DFT results

## monoclinic Sb2SiZr (Pm)
HSE06 results
computed band gap with spin-orbit coupling: 0.00 eV

## orthorhombic Ga4LaPt (Cmcm)
r2SCAN results
computed band gap with spin-orbit coupling: 0.00 eV

## CuAl0.25Ga0.75Se2 (I-42d), random solid solution
HSE06 results
computed band gap with spin-orbit coupling: 1.51 eV
computed gap bowing: 0.22 eV

## orthorhombic HfTaW14 (Cmmm)
r2SCAN results
computed band gap with spin-orbit coupling: 0.00 eV

## Mg2PtGa6 (C2/m)
r2SCAN results
computed band gap with spin-orbit coupling: 0.00 eV

## rhombohedral BiRhS2 (R-3m)
HSE06 results
computed band gap with spin-orbit coupling: 0.00 eV

## hexagonal Al2Au3Sc (P6_3/mmc)
r2SCAN results
computed band gap with spin-orbit coupling: 0.00 eV

## hexagonal Al3Au7 (P6_3mc)
r2SCAN results
computed band gap with spin-orbit coupling: 0.00 eV

## triclinic Cu2GaPt4 (P1)
r2SCAN results
computed band gap with spin-orbit coupling: 0.00 eV

## cubic AuCu4Zr (F-43m)
r2SCAN results
computed band gap with spin-orbit coupling: 0.00 eV

## hexagonal BiGa5In5 (P-6m2)
r2SCAN results
computed band gap with spin-orbit coupling: 0.00 eV

## orthorhombic PdPmTh2 (Cmcm)
r2SCAN results
remark: 4f levels left out
computed band gap with spin-orbit coupling: 0.00 eV

## triclinic CrV3W3 (P-1)
r2SCAN results
computed band gap with spin-orbit coupling: 0.00 eV

## triclinic O28ReS4Sb5 (P-1)
HSE06 results
computed band gap with spin-orbit coupling: 2.90 eV

## tetragonal PdTa (P4/nmm)
r2SCAN results
computed band gap with spin-orbit coupling: 0.00 eV

## cubic La4MgSn12 (Im-3m)
r2SCAN results
computed band gap with spin-orbit coupling: 0.00 eV

## hexagonal AlS8Ta4 (P6_3/mmc)
HSE06 results
computed band gap with spin-orbit coupling: 0.00 eV

## tetragonal La2Ni4PSb3 (P-4m2)
HSE06 results
computed band gap with spin-orbit coupling: 0.00 eV

## cubic Ca3Pd4Sn4 (I-43m)
r2SCAN results
computed band gap with spin-orbit coupling: 0.00 eV

## tetragonal Ca2Ir3P4Rh (P-4m2)
HSE06 results
computed band gap with spin-orbit coupling: 0.00 eV

## monoclinic Bi2Mg5 (C2/c)
HSE06 results
computed band gap with spin-orbit coupling: 0.00 eV

## NiPdTe4 (P2/m)
HSE06 results
computed band gap with spin-orbit coupling: 0.00 eV

## rhombohedral DyNa4Sc3Te8 (R-3m)
HSE06 results
remark: 4f levels left out
computed band gap with spin-orbit coupling: 1.18 eV

## cubic AgCo2Te4 (Fd-3m)
HSE06 results
computed band gap with spin-orbit coupling: 0.00 eV